| formula | space group | theory | result |
|---|---|---|---|
| KTlTeO3 | P-3 | r2SCAN shifted to the HSE06 gap | ordinary-ray index of refraction at a wavelength of 589 nm 2.04; c-axis refractive index at 589 nm 2.02 |
| Sr5NbN5 | Pbcm | r2SCAN shifted to the HSE06 gap | real part of the refractive index for E ∥ a at 589 nm 2.50; RI at 589 nm (along b) 2.57; c-axis refractive index at 589 nm 2.52 |
| C12H16N2O6S2 | P2_1/c | r2SCAN+rVV10 shifted to the HSE06 gap | RI at 589 nm (along b) 1.61; 589 nm refractive index along an indicatrix axis inclined at 42° to a 1.82; RI at 589 nm (34° from the c axis) 1.88 |
| MgSn3Br2Cl6 | C2/m | r2SCAN+rVV10 shifted to the HSE06 gap | RI at 589 nm (38° from the c axis) 2.18; RI at 589 nm (along b) 2.22; 589 nm refractive index along an indicatrix axis inclined at 35° to a 2.42 |
| KVTeO5 | P21/c | r2SCAN shifted to the HSE06 gap | refractive index at 589 nm approximately along c* 1.98; RI at 589 nm (along b) 1.98; 589 nm refractive index along an indicatrix axis inclined at 6° to a 2.10 |
| MoTaMg2O6 | R3 | r2SCAN+U shifted to the HSE06 gap | ordinary-ray index of refraction at a wavelength of 589 nm 2.22; c-axis refractive index at 589 nm 2.23 |
| FrKCl2O8 | R-3m | r2SCAN shifted to the HSE06 gap | ordinary-ray index of refraction at a wavelength of 589 nm 1.56; c-axis refractive index at 589 nm 1.57 |
| CrIn2ZnF6 | I4/mmm | r2SCAN+U shifted to the HSE06 gap | ordinary-ray index of refraction at a wavelength of 589 nm 1.95; c-axis refractive index at 589 nm 1.94 |
| PdClF2 | P1 | r2SCAN shifted to the HSE06 gap | 589 nm refractive index along an indicatrix axis inclined at 49° to a 3.09; index of refraction at 589 nm along a principal axis tilted 24° from b 3.54; RI at 589 nm (22° from the c axis) 4.65 |
| GaPm2SbO7 | Imma | r2SCAN shifted to the HSE06 gap | real part of the refractive index for E ∥ a at 589 nm 2.03; RI at 589 nm (along b) 2.01; c-axis refractive index at 589 nm 2.02 |
| Mg(ClO4)2·4H2O | C2/m | r2SCAN+rVV10 shifted to the HSE06 gap | 589 nm refractive index along an indicatrix axis inclined at 11° to a 1.50; RI at 589 nm (11° from the c axis) 1.52; RI at 589 nm (along b) 1.54 |
| TiCaBaF7 | P2_1/c | r2SCAN+U shifted to the HSE06 gap | 589 nm refractive index along an indicatrix axis inclined at 26° to a 1.52; RI at 589 nm (along b) 1.53; RI at 589 nm (28° from the c axis) 1.54 |